Simulation summary

With r2SCAN+U, we obtain for the nickel cobalt rhodium oxide NiCoRhO₄ (#91) an E above hull of 25 meV per atom, a DOS at EF of 0.38 per eV per atom, an unrenormalized Sommerfeld coefficient γ0 of 6.30 mJ/(mol K²) and a density ρ of 6.35 g/cm^3.

Calculations on Y2ScAs2 (P4/mbm) with r2SCAN meta-GGA yield an E above hull of 82 meV per atom, a cohesive energy of the solid of 4.97 eV per atom, a DOS at EF of 0.70 per eV per atom, an unrenormalized Sommerfeld coefficient γ0 of 8.25 mJ/(mol K²) and a density ρ of 5.44 g/cm^3.

Calculations on Y₅SiTe₅ (#12) with r2SCAN+rVV10 yield an E above hull of 0.0 meV per atom, a cohesive energy of the solid of 5.11 eV per atom, a DOS at EF of 0.22 per eV per atom, an unrenormalized Sommerfeld coefficient γ0 of 5.8 mJ/(mol K²), a density ρ of 5.48 g/cm^3 and a heat of formation with spin-orbit effects included of -1.555 eV per atom.

Calculations on Ni2Cu3Zn3 (P-62m) with r2SCAN meta-GGA yield an E above hull of 100 meV per atom, a cohesive energy of the solid of 3.24 eV per atom, a DOS at EF of 0.33 per eV per atom, an unrenormalized Sommerfeld coefficient γ0 of 6.16 mJ/(mol K²) and a density ρ of 8.63 g/cm^3.

Calculations on the Fe-Pt-Cu compound FePt₄Cu₃ (#123) with r2SCAN meta-GGA yield an E above hull of 0.0 meV per atom, a cohesive energy of the solid of 5.14 eV per atom, a DOS at EF of 0.31 per eV per atom, an unrenormalized Sommerfeld coefficient γ0 of 5.76 mJ/(mol K²), a density ρ of 15.7 g/cm^3 and a heat of formation with spin-orbit effects included of -0.239 eV per atom.

Calculations on Y3ScIr4 (P4/mmm) with r2SCAN meta-GGA yield an E above hull of 20 meV per atom, a cohesive energy of the solid of 6.52 eV per atom, a DOS at EF of 0.28 per eV per atom, an unrenormalized Sommerfeld coefficient γ0 of 5.36 mJ/(mol K²), a density ρ of 11.78 g/cm^3 and a heat of formation with spin-orbit effects included of -0.882 eV per atom.

With r2SCAN meta-GGA, we obtain for the yttrium iridium germanide Y₆IrGe₂ (#189) an E above hull of 62 meV per atom, a cohesive energy of the solid of 5.15 eV per atom, a DOS at EF of 0.58 per eV per atom, an unrenormalized Sommerfeld coefficient γ0 of 12.33 mJ/(mol K²), a density ρ of 6.32 g/cm^3 and a heat of formation with spin-orbit effects included of -0.754 eV per atom.

Calculations on the Fe-Pd-Al compound FePd₈Al₂ (#71) with r2SCAN meta-GGA yield an E above hull of 37 meV per atom, a cohesive energy of the solid of 4.55 eV per atom, a DOS at EF of 0.43 per eV per atom, an unrenormalized Sommerfeld coefficient γ0 of 11.1 mJ/(mol K²) and a density ρ of 9.82 g/cm^3.

With r2SCAN meta-GGA, we obtain for Ca3Mg2Al4 (C2/m) an E above hull of 78 meV per atom, a cohesive energy of the solid of 2.88 eV per atom, a DOS at EF of 0.33 per eV per atom, an unrenormalized Sommerfeld coefficient γ0 of 7.02 mJ/(mol K²) and a density ρ of 2.11 g/cm^3.

With r2SCAN meta-GGA, we obtain for the Ag-Au-Ga compound Ag₂AuGa (#123) an E above hull of 73 meV per atom, a cohesive energy of the solid of 3.04 eV per atom, a DOS at EF of 0.30 per eV per atom, an unrenormalized Sommerfeld coefficient γ0 of 2.80 mJ/(mol K²), a density ρ of 11.78 g/cm^3 and a heat of formation with spin-orbit effects included of -0.044 eV per atom.

With r2SCAN meta-GGA, we obtain for the lanthanum palladium copper arsenide LaPdCuAs₂ (#119) an E above hull of 58 meV per atom, a cohesive energy of the solid of 4.38 eV per atom, a DOS at EF of 0.48 per eV per atom, an unrenormalized Sommerfeld coefficient γ0 of 5.70 mJ/(mol K²) and a density ρ of 7.93 g/cm^3.

With r2SCAN meta-GGA, we obtain for the platinum indium antimonide Pt₅InSb (#123) an E above hull of 0.0 meV per atom, a cohesive energy of the solid of 5.18 eV per atom, a DOS at EF of 0.18 per eV per atom, an unrenormalized Sommerfeld coefficient γ0 of 2.94 mJ/(mol K²), a density ρ of 16.43 g/cm^3 and a heat of formation with spin-orbit effects included of -0.367 eV per atom.

With r2SCAN meta-GGA, we obtain for the Hf-Pd-In compound Hf₄Pd₂In₅ (#10) an E above hull of 38 meV per atom, a cohesive energy of the solid of 4.56 eV per atom, a DOS at EF of 0.50 per eV per atom, an unrenormalized Sommerfeld coefficient γ0 of 12.9 mJ/(mol K²), a density ρ of 10.86 g/cm^3 and a heat of formation with spin-orbit effects included of -0.415 eV per atom.

Calculations on the Sc-Mg-In compound ScMg₂In₃ (#2) with r2SCAN meta-GGA yield an E above hull of 87 meV per atom, a cohesive energy of the solid of 2.69 eV per atom, a DOS at EF of 0.48 per eV per atom, an unrenormalized Sommerfeld coefficient γ0 of 6.78 mJ/(mol K²) and a density ρ of 5.32 g/cm^3.

With r2SCAN meta-GGA, we obtain for the Ca-Y-Au compound CaY₅Au₆ (#65) an E above hull of 35 meV per atom, a cohesive energy of the solid of 4.51 eV per atom, a DOS at EF of 0.54 per eV per atom, an unrenormalized Sommerfeld coefficient γ0 of 15.4 mJ/(mol K²), a density ρ of 9.99 g/cm^3 and a heat of formation with spin-orbit effects included of -0.933 eV per atom.

With r2SCAN+rVV10, we obtain for the manganese ruthenium selenide MnRuSe₂ (#115) an E above hull of 312 meV per atom, a cohesive energy of the solid of 4.25 eV per atom, a DOS at EF of 0.39 per eV per atom, an unrenormalized Sommerfeld coefficient γ0 of 3.68 mJ/(mol K²) and a density ρ of 6.38 g/cm^3.